Computed values

PbPtF6 (R-3m, rhombohedral), electrons by r2SCAN+SOC -> highest power factor over relaxation time (300 K) 4.5 ×10¹⁰ W/(m K² s), highest power factor over relaxation time (600 K) 17 ×10¹⁰ W/(m K² s), highest power factor over relaxation time (900 K) 33 ×10¹⁰ W/(m K² s)
LiCu(SO4)(OH) (P21/m, monoclinic) by r2SCAN+U -> other spins edge below the valence band top 0.04 eV, other spins edge above the conduction band bottom 3.03 eV
Mg2AlSbN4 (Pmn21), -0.75% uniaxial strain along [001] by PET-OMat-S+D3(BJ) (machine-learned potential) -> energy relative to the unstrained cell 0.475 meV/atom, uniaxial stress, positive in tension -1.531 GPa
InSn2Bi (I4/mmm, tetragonal) by r2SCAN+rVV10 -> field gradient Vzz (In) 1.58 ×10²¹ V/m², field gradient's asymmetry (In) 0.05, quadrupole coupling size (In) 29.4 MHz, highest NQR line (In) 4.90 MHz, field gradient Vzz (Sn) 5.93 ×10²¹ V/m², field gradient's asymmetry (Sn) 0.54
BaSr5Se2Te4 (C2/m, monoclinic) by GGA-PBEsol -> energy of formation -1.84 eV/atom
InHgF3 (Pm-3m, cubic) by GGA-PBEsol -> energy of formation -1.40 eV/atom
Zn2OS (I-42d, tetragonal) by r2SCAN meta-GGA (remark: signs depend on the cell's orientation) -> second-harmonic coefficient (d14) 2.98 pm/V
ScAs on Si(111) by r2SCAN with HSE06 band edges (remark: this method failed its lab check) -> electron barrier 0.08 eV, hole barrier 1.04 eV
ReI3 (rhenium triiodide) (R-3m, rhombohedral), (11-23)-oriented surface by r2SCAN meta-GGA -> surface energy 0.01 J/m2
Cu2HgSiTeS3 (Cm, monoclinic) by Boltzmann equation in r2SCAN -> share of the lattice thermal conductivity that is tunnelling between modes at 300 K by the Boltzmann equation in r2SCAN 10.51 %, ratio of the best direction's lattice thermal conductivity to the worst's at 300 K by the Boltzmann equation in r2SCAN 1.58, lattice thermal conductivity in its worst direction at 300 K by the Boltzmann equation in r2SCAN 0.75 W/(m K), mean width of the phonons, as a share of their frequency, at 300 K by the Boltzmann equation in r2SCAN 4.89 %, mean lattice thermal conductivity at 300 K by the Boltzmann equation in r2SCAN 0.99 W/(m K)
TaZn3Ga3 (R-3m) by r2SCAN meta-GGA -> bulk modulus 110 GPa
Y2CoRu3Si4 (P-4m2, tetragonal) by r2SCAN meta-GGA -> interband ε2 (3 eV) 9.2, interband ε2 (5 eV) 7.4
In2GeSe (I-42d, tetragonal), Ge-on-In antisite, in the growth that favours it most by r2SCAN+rVV10 with HSE06 band edges -> formation energy with Fermi level in mid gap 0.63 eV
SrCrAsO6 (P312, trigonal), at 300 K by r2SCAN+U -> median free path (heat carriers) 20 nm, median speed (heat carriers) 3.4 km/s, median lifetime (heat carriers) 6.2 ps
Ca2MnWO6 (010) surface (P21/c, monoclinic), top layer O, then O by r2SCAN+U -> surface energy 1.07 J/m2
NaAgSr2Cl6 (R3, rhombohedral) by r2SCAN+rVV10 -> mean electron mass 0.46 m_e